CuZn2GaTe4 (copper zinc gallium telluride) in No. 121 by r2SCAN => crystallographic density Dx 5.76 g/cm3, decomposition energy ΔEd (compound minus competing phases) 5 meV per atom, atomisation energy per atom 2.80 eV atom⁻¹